| compound | symmetry | system | method | remark | result |
|---|---|---|---|---|---|
| SrAu4In4 | P42/nmc | - | r2SCAN meta-GGA | - | minimum gold–indium bond distance d_min 2.76 Å; minimum strontium–gold bond distance d_min 3.58 Å |
| CuAu5Al4 | Immm | - | r2SCAN meta-GGA | - | DOS(EF) (with SOC) 0.23 per eV per atom |
| Pd6AuCu | P4/mmm | uniaxial [001] strain of +1.2% | r²SCAN+SOC | doubtful | density of states within about 0.2 eV of the Fermi energy 1.013 states/eV per atom |
| FeTaTe4 | C2/m | - | r²SCAN+rVV10 | - | electric field gradient Vzz at Fe -8.85 ×10²¹ V/m²; electric field gradient asymmetry η at the iron nucleus 0.03; electric field gradient Vzz at Ta -13.2 ×10²¹ V/m²; electric field gradient asymmetry η at the tantalum nucleus 0.62; magnitude of CQ(Ta) 1010 MHz; highest nuclear quadrupole resonance frequency of tantalum 208 MHz |
| CsPd2P4(101) | I4/mmm | - | r2SCAN meta-GGA | - | workfunction 2.85 eV |
| Ag3Au2Sn | Fddd | 119Sn Mössbauer spectrum | r2SCAN meta-GGA | - | Sn Mössbauer isomer shift with respect to CaSnO3 or SnO2 2.11 mm/s; Sn quadrupole splitting 0.14 mm/s |
| Ti(0001) (P63/mmc)/SrO(100) (Fm-3m) contact | - | - | r²SCAN+rVV10 with HSE06 band edges | this method failed a lab check: a barrier's change between two metals on one substrate | Schottky barrier height for electrons 0.330 eV; Schottky barrier height for holes 4.44 eV |
| Pt2CuAl | P4/mmm | - | r2SCAN meta-GGA | - | ρ_calc 14.53 g/cm³; E_compound − E_competing phases 13 meV/atom; E_coh per atom 5.45 eV per atom; density of states at the Fermi energy 0.19 per eV per atom |
| zirconium lanthanum hafnium oxide glass (Zr0.5La0.3Hf0.2O1.85) | - | - | r²SCAN+rVV10 | a learned potential made the glass | Cahill minimum lattice thermal conductivity at 300 K 0.89 W m-1 K-1; Cahill-Pohl minimum thermal conductivity at high temperature 1.0 W m-1 K-1; longitudinal sound velocity vl 5.08 km s⁻¹; transverse sound velocity 2.57 km s⁻¹ |
| rock-salt erbium monobismuthide | - | - | r²SCAN+rVV10 | - | single-crystal elastic constant C11 155 GPa; single-crystal elastic constant C12 17.3 GPa; single-crystal elastic constant C44 27.4 GPa |
| Ca5As4 | Cmce | - | r²SCAN+rVV10 | - | energy offset between the first and second valence bands 0.35 eV |
| NH4ZrSnF7 | Pmna | - | r2SCAN meta-GGA | - | ρ_calc 3.78 g/cm³ |
| Pb2Cu2ZnO2S2 | I4/mmm | - | DFT (PBEsol) | - | incompressibility 94 GPa |
| SrMgSe2 | R-3m | - | r²SCAN+rVV10 | - | specific heat at constant volume at 298 K 0.354 J/g·K |
| YSn3 | I4/mmm | - | MACE-MPA-0 (machine-learned potential) | - | cell volume per atom 26.9 Å³ per atom |
| columbite-type nickel(II) niobate(010) | - | terminated by 6 O over Ni | r²SCAN+U | - | sphere-integrated magnetic moment of the topmost nickel atoms 1.65 μ_B |